Ru3Pt3Ag4Cu4 in P-1 by GGA-PBEsol → cell volume V 198.6 Å³, number of atoms in the cell 14, volume per atom 14.18 Å³
CePuRh₂P₂ in P3̄m1, trigonal by r2SCAN meta-GGA → unit cell volume (6 atoms) 112.3 Å³
FeCoB₂ in Imm2, orthorhombic by DFT-LDA → volume of the unit cell 64.78 Å³, number of atoms in the cell 8, volume per atom 8.098 Å³
A15 Ta₃Au by EAM (force field) → volume of the unit cell (Z = 2) 151.6 Å³
TiTa2W3 in P4/mmm by optB86b-vdW → unit-cell volume (6 atoms) 98.77 Å³
W2IrPt in Pmmm by r2SCAN meta-GGA → cell volume V 60.29 Å³, number of formula units Z 1
CuNCO in Cm by r²SCAN+rVV10 → cell volume 399.5 Å³, number of atoms in the cell 32
In₂S₃ in Imm2, orthorhombic by PBEsol+D3(BJ) → unit cell volume 239.6 Å³, number of atoms in the cell 10
Ti₆W₃CoNi₂ in Cmmm, orthorhombic by EAM (force field) → unit cell volume 374.7 Å³, number of atoms in the cell 24
C₆H₁₅NO₂ in P1̄, triclinic by r²SCAN+rVV10 → unit-cell volume 384.5 Å³, number of atoms in the cell 48
Ag₄Mg₅Tl in P4/mmm, tetragonal by r2SCAN meta-GGA → cell volume (10 atoms) 191.5 Å³
Na₆MgS₄ in P6₃mc, hexagonal by r2SCAN meta-GGA → conventional cell volume (22 atoms) 486.4 Å³